DFT results

cubic Rb3AsO3 in P2_13 | r2SCAN+SOC | r²SCAN energy gap with spin-orbit interaction: 3.84 eV
orthorhombic BiSn3 in Immm | r2SCAN+rVV10 | mean net atomic charge of Sn from Bader analysis: 0.03 e | mean net atomic charge of Bi from Bader analysis: -0.09 e
tetragonal GaMg2CuSe4 in I-42m | r2SCAN+SOC | SO split-off energy: 0.094 eV | spin-splitting energy ΔE (VB): 4 meV | linear-in-k valence-band spin-splitting parameter: 0.12 eV Å | conduction-band spin splitting Δc: 0.00 meV
monoclinic PtMnS4 in C2/m, at 300 K | r2SCAN+rVV10 | κL ∥ a (within one 100 nm grain): 4.9 W/mK | lattice thermal conductivity along the b axis within a single 100 nm grain: 34 W/mK | phonon thermal conductivity in the c direction inside one 100 nm grain: 17 W/mK
rhombohedral SnCoO3 in R-3, -2% uniaxial strain along [0001] | rigid-ion Morse (force field) | energy difference ΔE with respect to the unstrained lattice: 2.769 meV/atom | uniaxial stress (+ tensile, − compressive): -3.812 GPa
orthorhombic AgBaP3O9 in P2_12_12_1 | r²SCAN | energy offset between the first and second valence bands: 0.00 eV
hexagonal TiMn2Ba3O9 in P6_3/mmc | r2SCAN+SOC | orbital contribution to the Mn magnetic moment with spins oriented along the c axis: -0.013 μ_B
cubic V2Si2O7 in Fd-3m, at 300 K | r2SCAN+U | lattice thermal conductivity: 3.9 W/mK | kL (no isotope scattering): 4.0 W/mK | lattice contribution to the thermal conductivity with 100 nm grains: 3.5 W/mK | lattice thermal diffusivity αL: 1.3 mm²/s | isochoric heat capacity Cv: 3.07 MJ/(m³ K) | heat-capacity-weighted relative anharmonic linewidth (% of phonon frequency): 5.6
orthorhombic perovskite CaCsI3, (100) surface, 2 I termination above Cs | r2SCAN+rVV10 | surface energy γ: 0.27 J/m²
half-Heusler LuNiSb in F-43m | r²SCAN (remark: signs depend on the cell's orientation) | electronic EO coefficient r41^el: 3.08 pm/V
C40 MoSi2 | GGA-PBEsol | median of the optical transition energies: 3.001 eV
KTa0.5Nb0.5O3/BiAl0.5Y0.5O3 on SrTiO3(001) | a dielectric-dependent hybrid+SOC | valence band step from BiAl0.5Y0.5O3 to KTa0.5Nb0.5O3: -0.248 eV | calculated energy gap of KTa0.5Nb0.5O3: 3.378 eV | calculated energy gap of BiAl0.5Y0.5O3: 3.463 eV
orthorhombic Al2GaPt2NiHf3 in Amm2 | r²SCAN | elastic constant C11: 229 GPa | elastic constant C12: 137 GPa | elastic constant C13: 135 GPa | elastic constant C22: 279 GPa | elastic constant C23: 104 GPa | elastic constant C33: 280 GPa
a-ZnO–SiO2 (70 mol% ZnO, 30 mol% SiO2) | r2SCAN with HSE06's shift (remark: a learned potential made the glass) | real part of the refractive index at 633 nm: 1.781
amorphous Si76Ca24 oxide | r2SCAN+rVV10 (remark: a learned potential made the glass) | ρ: 2.572 g/cm³ | E: 71.892 GPa | mean number of nearest neighbours around a cation: 4.491 | bond length (mean): 1.873 Å | formation energy: -3.072 eV per atom
tetragonal Ca2Ba2P2O in I4/mmm, CB electrons | HSE06+SOC | 300 K Seebeck coefficient when doped to 1e+18 carriers per cubic centimeter: -360 μV K⁻¹ | 300 K Seebeck coefficient when doped to 1e+19 carriers per cubic centimeter: -175 μV K⁻¹ | 300 K Seebeck coefficient when doped to 1e+20 carriers per cubic centimeter: -54 μV K⁻¹
rhombohedral Ni7Te6O18Cl2 in R-3 | HSE | calculated minimum direct energy gap: 4.42 eV | calculated Eg^SOC: 4.30 eV
CaPt4Si2 in P42/mnm | GGA-PBEsol | electrical resistivity due to phonon scattering at 300 K along the least resistive direction: 15.32 μΩ cm | ρ_max/ρ_min over crystal directions: 2.97 | phonon contribution to the electrical resistivity at 77 K (Ziman formula): 4.91 μΩ cm | phonon-limited (1/ρ)(dρ/dT) at T = 300 K: 0.362 % per K | electron mean free time in the Drude model at 300 K: 11.2 fs | unscreened plasma energy ħω_p calculated with the PBEsol functional: 3.99 eV
orthorhombic Be2BaSi2O7 in Pmn2_1 | r²SCAN (remark: signs depend on the cell's orientation) | piezoelectric charge coefficient d15: 0.6 pC/N | piezoelectric charge coefficient d24: -0.2 pC/N | piezoelectric charge coefficient d31: 1.0 pC/N | piezoelectric charge coefficient d32: 0.3 pC/N | piezoelectric charge coefficient d33: 3.6 pC/N
monoclinic V2Zn3Si4O14 in C2/c | HSE | calculated minimum direct energy gap: 3.12 eV
hexagonal Sr7H12Cl2 in P-6 | r²SCAN | electron effective mass in the ab plane: 4.8 m0 | conduction-band effective mass along c: 1.7 m0
Na(110) on BeAl2O4(100) (olivine structure) | r2SCAN+rVV10 (remark: this method failed a lab check: a work of adhesion's change between two substrates) | reversible work per unit area to separate the interface into two free surfaces: 1.35 J/m² | work of adhesion (lesser of the work of separation and twice the metal surface energy): 0.53 J/m² | contact angle (CA): 0 degrees
cubic Al2NiZr3C in Fd-3m | r²SCAN | elastic constant C11: 295 GPa | elastic constant C12: 85.6 GPa | elastic constant C44: 109 GPa
Mg4P6N12S in I-43m, interstitial Mg | r2SCAN with HSE06 band edges (remark: further charges may be stable) | unpaired electron number in the q = +2 state: 0.00 | unpaired electron number in the q = +1 state: 1 | unpaired electron number in the q = 0 state: 0.00
Hf2NiRu in P4/mmm | r²SCAN | electronic DOS at the Fermi energy: 0.56 per eV per atom
triclinic Rb2In2Te6O16 in P-1, on the r2SCAN structure | r2SCAN with independent particles and HSE06's gap, where absorption reaches 1 per μm (remark: by direct transitions alone, 0.13 eV above the indirect gap) | calculated Eg,opt: 4.44 eV
Zr2ZnAl2 in C2/m | r²SCAN | E_form: -0.48 eV per atom
monoclinic AgCsCl4 in C2/c | r2SCAN+rVV10 | hole mass along the b-axis: 3.3 m0 | hole effective mass mh* at 19° from [001]: 8.0 m0 | m* of holes at 19° from the normal to (100): 15 m0
orthorhombic Cr6UP4 in Pmmn | r²SCAN | mass density: 7.22 g/cm³
a-Sb30Se70 | r2SCAN+rVV10 | ρ: 5.03 g/cm³
TiS in P-6m2, Te substituting for S, 1 in 27 | r2SCAN+SOC | substitutional energy: 3.06 eV
rhombohedral LaCaPS in R3m | r2SCAN+rVV10 shifted to the HSE06 gap | ordinary refractive index at 589 nm: 3.38 | nc(589 nm): 3.49